DFT results

crystal	space group	method	result
MoTeO6	R-3	DFT (r2SCAN)	cell volume (hexagonal axes) 289.7 Å³; number of atoms in the cell 24
Hf3PdSi3	C2/m	DFT (r2SCAN)	volume of the unit cell 466.3 Å³; number of formula units Z 4
Pb2CeWS6	P4/mmm	SevenNet-0 (machine-learned potential)	unit cell volume (Z = 1) 262.0 Å³
TlLuTe2	R3m	r2SCAN+rVV10	unit cell volume (hexagonal axes, 12 atoms) 401.2 Å³